Calculations on a two-dimensional crystal of Sb2SSeTe (space group #160) (2-layer) with PBE+D3(BJ) yield a cleavage energy of 0.5 J/m². Calculations on a sheet of Zn2PBr (space group P3m1) (1 layer) with PBEsol+D3(BJ) yield a cleavage energy of 0.5 J/m². With rVV10, we obtain for a sheet of ZnWO4 (space group C2/c) (2 layers) a cleavage energy of 0.4 J/m². With rVV10, we obtain for a sheet of MoSSe (space group Pnma) (2 layers) a cleavage energy of 0.5 J/m². With DFT (LDA), we obtain for a two-dimensional crystal of α-Bi2Se3 (2-layer) a cleavage energy of 0.3 J/m². Calculations on a two-dimensional crystal of FeSe (space group #129) (2-layer) with rev-vdW-DF2 (remark: doubtful) yield a cleavage energy of 0.4 J/m². Calculations on a sheet of WSSe (space group R3m) (3 layers) with PBE+D3(BJ) yield a cleavage energy of 0.7 J/m². Calculations on a sheet of MoReS4 (space group C2/m) (1 layer) with PBE+D3(BJ) yield a cleavage energy of 0.6 J/m². With PET-OMat-S+D3(BJ) (machine-learned potential), we obtain for a two-dimensional crystal of BiSbSe2Te (space group #10) (2-layer) a cleavage energy of 0.4 J/m². Calculations on a two-dimensional crystal of C (space group #69) (2-layer) with rev-vdW-DF2 yield a cleavage energy of 0.4 J/m². Calculations on a two-dimensional crystal of Sn7ZnO8 (space group #8) (2-layer) with SevenNet-0+D3(BJ) (machine-learned potential) yield a cleavage energy of 0.4 J/m². Calculations on a two-dimensional crystal of alpha-TiBr3 (2-layer) with PBE+D3(BJ) yield a cleavage energy of 0.3 J/m².